PET-OMAD-S (machine-learned potential) run on ordered InAs0.2Sb0.8 [R3m, rhombohedral] finished: volume of the conventional unit cell (hexagonal axes, 30 atoms) = 999.5 Å³, volume per atom = 33.32 Å³
r²SCAN run on Nb2 O8 Sr3 [R-3m, rhombohedral] finished: unit-cell volume (hexagonal axes) = 613.1 Å³, number of atoms in the cell = 39
r²SCAN+SOC run on Ta1 V6 Zr1 [Amm2, orthorhombic] finished: volume of the conventional unit cell (Z = 2) = 241.3 Å³
rVV10 run on Al1 Cr1 S3 [Cmc21, orthorhombic] finished: cell volume (20 atoms) = 393.2 Å³, volume per atom = 19.66 Å³
r²SCAN run on PbSn [R-3m] finished: unit cell volume (hexagonal axes, Z = 3) = 176.2 Å³
r²SCAN+rVV10 run on Cs3Nb2S11 [P21/c] finished: cell volume = 1862 Å³, number of atoms in the cell = 64
r²SCAN run on Hf1 Nb2 Ta4 [Ama2, orthorhombic] finished: conventional cell volume (Z = 4) = 528.1 Å³
r²SCAN+rVV10 run on Cr3 Fe3 Ir2 N2 [Fmmm, orthorhombic] (remark: doubtful: the run may have ended in a false, metastable or unconverged electronic or spin state) finished: volume of the conventional unit cell = 467.5 Å³, number of atoms in the cell = 40, volume per atom = 11.69 Å³
PET-OMAD-S (machine-learned potential) run on Ag1 Cu1 S1 [Pnma, orthorhombic] finished: volume of the conventional unit cell = 202.1 Å³, number of formula units Z = 4
r²SCAN run on TaCo2B2 [C2/m] finished: volume of the conventional unit cell (20 atoms) = 194.2 Å³
r²SCAN run on Lu1 O6 Sr2 Ta1 [R-3, rhombohedral] finished: cell volume (hexagonal axes) = 414.6 Å³, number of formula units Z = 3
PBEsol run on Ge1 Hf1 Ni1 Si1 [Pm, monoclinic] finished: conventional cell volume = 122.6 Å³, number of atoms in the cell = 8
r²SCAN+rVV10 run on ordered AgAlTe0.5Se1.5 [C2, monoclinic] finished: unit cell volume (16 atoms) = 410.7 Å³
LDA run on Nb1 O4 Sb1 [Cmmm, orthorhombic] finished: volume of the unit cell (12 atoms) = 155.8 Å³
rigid-ion Morse (force field) run on cubic BaSnO3 finished: cell volume = 70.20 Å³, number of atoms in the cell = 5, volume per atom = 14.04 Å³
PBE run on F4 K1 Tl1 [I4/mcm, tetragonal] finished: unit cell volume = 398.2 Å³, number of atoms in the cell = 24
PBEsol run on MgZnSiO4 [Imma] finished: volume of the unit cell = 276.1 Å³, number of formula units Z = 4, volume per atom = 9.861 Å³
r²SCANh run on ZnInPTe [Pmn21] finished: volume of the unit cell = 215.6 Å³, number of formula units Z = 2
HISS run on Mg2 Pb3 S3 Se2 [R-3m, rhombohedral] finished: unit cell volume (hexagonal axes) = 716.3 Å³, number of atoms in the cell = 30
PET-OMat-S (machine-learned potential) run on Co3 Nb2 Ru1 [R-3m, rhombohedral] finished: cell volume (hexagonal axes, 18 atoms) = 242.0 Å³
r²SCAN run on O3 Pb2 [Pmn21, orthorhombic] finished: cell volume V (Z = 2) = 146.4 Å³
PBEsol run on C3 Hf2 Mn4 Zn3 [Cmcm, orthorhombic] finished: volume of the unit cell = 551.5 Å³, number of formula units Z = 4
r²SCAN run on Fe1 O3 Ti1 [Amm2, orthorhombic] finished: volume of the unit cell (Z = 2) = 116.9 Å³
r²SCAN run on BaBr2·2H2O [C2/c, monoclinic] finished: unit cell volume (36 atoms) = 577.4 Å³
r²SCAN+D3(BJ) run on HgSnF6 [P4/mmm] finished: cell volume = 160.9 Å³, number of formula units Z = 1, volume per atom = 20.12 Å³
PET-MAD-S 1.6 (machine-learned potential) run on InAl3P2Sb2 [Amm2] finished: unit cell volume (16 atoms) = 415.2 Å³
PBEsol run on Cu1 Ga3 Gd1 [I4mm, tetragonal] finished: volume of the unit cell = 174.6 Å³, number of formula units Z = 2
Stillinger-Weber (force field) run on Cd3 S2 Te1 [P3m1, trigonal] finished: unit cell volume (Z = 1) = 165.6 Å³
optB86b-vdW run on Bi1 Ge1 Te3 [Cmc21, orthorhombic] finished: cell volume = 1358 Å³, number of atoms in the cell = 40
MACE-MPA-0 (machine-learned potential) run on Ge3SnS2Se2 [Pmm2] finished: unit cell volume (8 atoms) = 186.5 Å³, volume per atom = 23.31 Å³
vdW-DF-C09 run on Mg3 P2 [P-3m1, trigonal] finished: cell volume (5 atoms) = 98.31 Å³, volume per atom = 19.66 Å³
r²SCAN run on Ag7Se [Fm-3m] finished: unit cell volume = 571.2 Å³, number of formula units Z = 4